DFT results

Within r²SCAN, In3Se2S2 (C2/m) is found to have a spin polarisation of the current, negative for the minority spin of 0.00 %, a lowest plasma frequency of any direction of 1.67 eV, a highest plasma frequency of any direction of 4.04 eV, a resistivity times mean free path of 34.1 10⁻¹⁶ Ω m², a resistivity times mean free path, along the best axis of 24.7 10⁻¹⁶ Ω m² and a resistivity times mean free path, along the worst axis of 133.5 10⁻¹⁶ Ω m².